Calculated properties

HSE06 with spin–orbit coupling run on Ba2SrS3 (barium strontium sulfide) (P-3m1), hole carriers finished: Seebeck coefficient at 300 K (doping 1e+18 per cm³) = 556 μV/K, Seebeck coefficient at 300 K (doping 1e+19 per cm³) = 360 μV/K, Seebeck coefficient at 300 K (doping 1e+20 per cm³) = 183 μV/K, Seebeck coefficient at 300 K (doping 1e+21 per cm³) = 85 μV/K